Simulation summary

Crystal, Symmetry, Theory, Remark, Result
tetragonal SrTiSb, I4/mmm, HSE06, "doubtful: a missing or small moment may come from starting with too little spin, or none", unit-cell volume (12 atoms) 331.4 Å³
orthorhombic NiAl3, Cmmm, EAM (force field), doubtful: it relaxed to a cell whose proportions differ from the given one's by over 8%, unit-cell volume 122.6 Å³; number of atoms in the cell 8
orthorhombic Cs2KF3, Immm, r2SCAN, -, unit-cell volume 292.2 Å³; number of formula units Z 2; volume per atom 24.35 Å³
monoclinic Bi4SnSi5O18, Pm, r2SCANh, -, unit-cell volume (28 atoms) 401.0 Å³; volume per atom 14.32 Å³
monoclinic Cu4ZnCdGe2S2Se6, Cm, r2SCAN, -, unit-cell volume 690.7 Å³; number of formula units Z 2; volume per atom 21.59 Å³
rhombohedral InZrTe2, R3m, r2SCAN+rVV10, -, "unit-cell volume (hexagonal axes, 12 atoms) 349.8 Å³; volume per atom 29.15 Å³"
tetragonal Sr4MgS5, I4/mmm, PBEsol, -, unit-cell volume (20 atoms) 500.7 Å³; volume per atom 25.04 Å³
monoclinic Ga2B2N2SbAs, Pm, r2SCAN, -, unit-cell volume (Z = 1) 109.9 Å³
trigonal SrMg2N2, P-3m1, r2SCAN, -, unit-cell volume (Z = 1) 71.65 Å³
rhombohedral In2Ga3N3As2, R3m, PBEsol, -, unit-cell volume (hexagonal axes) 514.6 Å³; number of atoms in the cell 30
trigonal MgHg7SSe7, P3m1, PET-MAD-S 1.6 (machine-learned potential), -, unit-cell volume (16 atoms) 462.6 Å³
GaSb, -, N12, -, unit-cell volume (Z = 4) 228.9 Å³; volume per atom 28.61 Å³